Formula; Space group; Case; Theory; Remark; Result
LaIr4Zn; #187; -; DFT (r2SCAN); -; "shear modulus 87.1 GPa; Young's modulus 230 GPa; Poisson ratio 0.32; density 15.3 g/cm³; hydrostatic bulk modulus 211 GPa; universal anisotropy index 0.20"
HfTaNb2C4; #10; -; DFT (r2SCAN); -; "plasma frequency 5.94 eV; rms Fermi velocity 7.03 ×10⁵ m/s; resistivity times mean free path 10.2 ×10⁻¹⁶ Ω m²; lowest plasma frequency 5.67 eV; highest plasma frequency 6.11 eV; resistivity times mean free path along best axis 9.61 ×10⁻¹⁶ Ω m²"
YbCo4P12; #204; -; DFT (r2SCAN); -; "states at the Fermi level per eV per atom of its element (Yb 5d) 0.31; states at the Fermi level per eV per atom of its element (Yb 4f) 0.22; states at the Fermi level per eV per atom of its element (Co 3d) 0.84; states at the Fermi level per eV per atom of its element (P 3p) 0.22"
AlGaAs2(100) [zincblende (110)] on a hexagonal CdS(11-20) substrate; -; -; r2SCAN+rVV10; -; "work of separation 0.82 J/m²; shortest distance across 2.25 Å; interface dipole -0.05 eV"
LaFeIrSi2; #119; -; MACE-MPA-0 (machine-learned potential); -; formation energy -0.85 eV/atom
KAg2PSe4; #121; -; optPBE-vdW; -; volume 27.0 Å³/atom
LaB2O4Cl; #2; -; DFT (r2SCAN); -; "mean Bader charge (La) 2.27 e; mean Bader charge (B) 2.43 e; mean Bader charge (O) -1.60 e; mean Bader charge (Cl) -0.75 e"
Ba2OSe; #129; -; hybrid DFT (HSE06); -; calculated band gap 3.03 eV
K3Ce2DySe6; #12; -; r2SCAN+rVV10; 4f levels left out; calculated least direct gap 1.02 eV
Mg2AgGa2; P4/mbm; -; DFT (r2SCAN); -; "electrons per atom (filled shells, Ag 4d) 9.7; band centre from the Fermi level (filled shells, Ag 4d) -5.42 eV; electrons per atom (filled shells, Ga 4s) 1.4; band centre from the Fermi level (filled shells, Ga 4s) -6.56 eV; electrons per atom (filled shells, Ga 4p) 3.1; band centre from the Fermi level (filled shells, Ga 4p) -2.91 eV"
pseudobrookite-type Ga2TiO5; -; -; DFT (r2SCAN); -; "electron mass (along c) 1.1 m_e; electron mass (along b) 2.1 m_e; electron mass (along a) 2.4 m_e"
Ga3AlAs2Sb2; #25; +1.6% biaxial strain in (100), no Poisson relaxation; MACE-MPA-0+D3(BJ) (machine-learned potential); -; lowest optical phonon at the zone centre (negative if imaginary) 53.21 cm⁻¹
KMgF3(110) on a Sr2Nb2O7(010) substrate; -; -; r2SCAN+rVV10; -; "work of separation 0.811 J/m²; shortest distance across 2.39 Å; interface dipole -0.324 eV"
P63/m Nb3Se4(10-10) on P4/nmm Ba2OTe(001); -; -; r2SCAN+rVV10; -; "shortest distance across 2.80 Å; interface dipole 1.03 eV"
CaMnSnO4; #74; -; r2SCAN+U; -; "shear modulus 35 GPa; Young's modulus 97 GPa"
Cu2InFeSe4; I-42m; (100) surface, 11.3 Å film; DFT (r2SCAN); -; net magnetic moment 0.50 μB/atom
Ag5MnBr12; #12; -; r2SCAN+rVV10; -; states at the Fermi level 0.62 per eV per atom
ZrRhBi; F-43m; (110) surface, ending in ZrRhBi over ZrRhBi, from the bulk band edges; DFT (r2SCAN); -; surface ionization energy 4.15 eV
HfZr2Au6; #12; -; DFT (r2SCAN); -; "colour CIELAB (L*) 76; colour CIELAB (a*) -1; colour CIELAB (b*) 4; colour CIELAB (C*) 4"
BeMnSi2O6; #15; -; r2SCAN+U; -; "energy above hull 18 meV/atom; density 3.32 g/cm³"
InSbS2; R3m; -; r2SCAN+rVV10; -; "lattice constant a 3.900 Å; lattice constant c 23.32 Å; density 4.876 g/cm³; mean distance to the nearest neighbour 2.773 Å"
TlInI2; #38; -; r2SCAN+rVV10; -; mean electron effective mass 0.27 m_e
TiSb2 (titanium diantimonide); #140; -; PBEsol + spin-orbit coupling; -; "resistivity at 300 K (a) 54 μΩ cm; resistivity at 300 K (c) 41 μΩ cm"
BaSr2Ga3Sn3H3; #146; -; DFT (PBEsol); -; "hole mass (harmonic mean over directions) 0.063 m_e; shear modulus (Hill average) 33.14 GPa; Young's modulus (Hill average) 79.22 GPa; elastic constant C11 113.9 GPa; elastic constant C12 27.77 GPa"